Computed values

Li2PbGeO4 (Pmn2_1)
functional: r2SCAN shifted to the HSE06 gap with spin–orbit coupling
refractive index at long wavelengths: 2.01
electronic permittivity: 4.02
refractive index at 589 nm: 2.07
birefringence at long wavelengths: 0.023
birefringence at 589 nm: 0.026
Abbe number: 20

Na3Y3HfSe8 (R-3m)
functional: r2SCAN+rVV10 shifted to the HSE06 gap
refractive index at long wavelengths: 2.42
electronic permittivity: 5.88
refractive index at 589 nm: 2.63
birefringence at long wavelengths: 0.185
birefringence at 589 nm: 0.273
onset of direct absorption at 1 per μm: 2.61 eV